Computed values

1. Li (space group #225): PBEsol unit cell volume (4 atoms) 81.49 Å³
2. AlGa<sub>3</sub>Sb<sub>4</sub> (space group #156): PBEsol unit cell volume 229.3 Å³, number of formula units Z 1, volume per atom 28.66 Å³
3. In<sub>2</sub>PAs (space group #12): GFN1-xTB (tight binding) unit cell volume 443.3 Å³, number of formula units Z 4, volume per atom 27.71 Å³
4. TiCu<sub>4</sub>Te<sub>4</sub> (space group #215): r2SCAN unit cell volume (9 atoms) 214.3 Å³
5. spinel Al<sub>2</sub>HgS<sub>4</sub>: r²SCAN+rVV10 unit cell volume (56 atoms) 1086 Å³
6. MnRbTe<sub>2</sub> (space group #119): r2SCAN unit cell volume 284.2 Å³, number of atoms in the cell 8
7. Cu<sub>2</sub>Pb (space group #139): PET-OMat-S (machine-learned potential) unit cell volume (6 atoms) 107.1 Å³
8. SnSrLi<sub>2</sub>Te<sub>4</sub> (space group #121): LDA unit cell volume 474.4 Å³, number of formula units Z 2
9. N<sub>8</sub>O<sub>16</sub>IrAs<sub>7</sub>F<sub>48</sub> (space group #2): r²SCAN+rVV10 unit cell volume (80 atoms) 965.6 Å³
10. CaHP (space group #62): PBEsol unit cell volume 203.6 Å³, number of formula units Z 4
11. Ag<sub>2</sub>PdIrBa<sub>6</sub> (space group #146): r2SCAN unit cell volume (hexagonal axes) 1269 Å³, number of formula units Z 3
12. PdBa<sub>2</sub>Si<sub>2</sub>O<sub>7</sub> (space group #113): r2SCAN unit cell volume (Z = 2) 380.4 Å³
13. SrBaK<sub>2</sub>Sb<sub>2</sub> (space group #115): PBEsol unit cell volume 258.5 Å³, number of formula units Z 1
14. NiK<sub>3</sub>SbO<sub>5</sub> (space group #12): r2SCAN unit cell volume 553.2 Å³, number of formula units Z 4
15. AlIn<sub>4</sub>P<sub>4</sub>Sb (space group #82): PBEsol unit cell volume 513.1 Å³, number of atoms in the cell 20, volume per atom 25.66 Å³
16. rock-salt TaC: optB88-vdW unit cell volume 90.10 Å³, number of atoms in the cell 8